Simulation summary

According to r²SCAN, MgTa4N3 in R-3m has an E_form of -1.04 eV per atom.